Calculated properties

compound & symmetry & system & functional & specific surface energy [J m⁻²] \\
\hline
tetragonal InGaTeO$_{6}$ & P4$_{2}$nm & (100)-oriented surface & r2SCAN meta-GGA & 1.2 \\